compound, space group, system, functional, result
I4_1/amd calcium chromate (101) on top of F-43m indium phosphide (100), -, -, r²SCAN+rVV10 with HSE06 band edges, ΔE_v (CaCrO4 relative to InP) -3.06 eV; ΔE_c (CaCrO4 relative to InP) -0.88 eV
AsO2, Pnma, -, "derived from HSE06, and from the study of self-trapping (r²SCAN+rVV10, with the carrier's self-interaction removed), with any spin-orbit correction", calculated separation of the self-trapped hole level from the CBM (any SOC correction included in the gap) 2.89 eV
Sr2CoSbN, #123, -, DFT (r2SCAN), d(log moment)/d(log volume) 0.22; bulk modulus 58.5 GPa
Y3Ge5, P-62c, -, DFT (r2SCAN), mass density 6.09 g/cc; signed distance to the hull of all other phases (positive above) 0 meV atom⁻¹; E_coh 4.74 eV/atom; density of states at the Fermi level 0.22 per eV per atom
In3PS3, #31, at 600 K, r²SCAN+rVV10, "median heat-carrier speed in the most thermally conductive direction 1.5 km/s; median τ_ph (heat carriers, highest-κ direction) 6.4 ps"
(O2)Zn2F5, #65, -, DFT (r2SCAN), O quadrupolar coupling magnitude 8.57 MHz; highest nuclear quadrupole resonance frequency of oxygen 2.56 MHz
Ti6Rh7Al16, #225, -, DFT (r2SCAN), partial DOS of Ti 3d states at E_F per eV and Ti atom 1.31; partial DOS of Rh 4d states at E_F per eV and Rh atom 0.34; partial DOS of Al 3p states at E_F per eV and Al atom 0.26
PdCrTeO6, #102, -, DFT (r2SCAN), number of 5p electrons per tellurium atom in filled states 1.3; DOS-weighted average of E − E_F over occupied Te 5p states -7.45 eV; number of 2p electrons per oxygen atom in filled states 5.0; DOS-weighted average of E − E_F over occupied O 2p states -4.68 eV
Hf10NiSnSb4, #97, -, DFT (r2SCAN), formation energy from the elements -0.52 eV/atom
Hf4CoRh3, I4/mmm, -, DFT (r2SCAN), Co quadrupolar coupling magnitude 5.76 MHz; highest nuclear quadrupole resonance frequency of cobalt 1.23 MHz
K2NaNbSe4 (100) surface, #121, 12.0 Å film, TASK, surface ionization energy 5.91 eV
Ti4CuInC2, P-6m2, -, DFT (r2SCAN), d(log moment)/d(log volume) 0.91; bulk modulus 139 GPa